{"compound": "tetragonal Sc-Cu-Au compound Sc2CuAu3", "space_group": "P4mm, No. 99", "method": "r²SCAN", "reflectivity for light of wavelength 450 nm [%]": 48, "reflectivity for light of wavelength 550 nm [%]": 51, "reflectivity for light of wavelength 633 nm [%]": 46, "reflectivity for light of wavelength 650 nm [%]": 45}
{"compound": "cubic barium platinum arsenide (BaPtAs)", "space_group": "P213, No. 198", "method": "r2SCAN+rVV10", "reflectivity for light of wavelength 450 nm [%]": 40, "reflectivity for light of wavelength 550 nm [%]": 41, "reflectivity for light of wavelength 633 nm [%]": 39, "reflectivity for light of wavelength 650 nm [%]": 38}
{"compound": "Zr3TiRh4", "space_group": "P4/mmm", "method": "r²SCAN", "reflectivity for light of wavelength 450 nm [%]": 44, "reflectivity for light of wavelength 550 nm [%]": 47, "reflectivity for light of wavelength 633 nm [%]": 53, "reflectivity for light of wavelength 650 nm [%]": 54}
{"compound": "cubic Ta-Mn-Fe-Al compound TaMnFeAl", "space_group": "F-43m, No. 216", "method": "r²SCAN", "reflectivity for light of wavelength 450 nm [%]": 48, "reflectivity for light of wavelength 550 nm [%]": 47, "reflectivity for light of wavelength 633 nm [%]": 52, "reflectivity for light of wavelength 650 nm [%]": 51}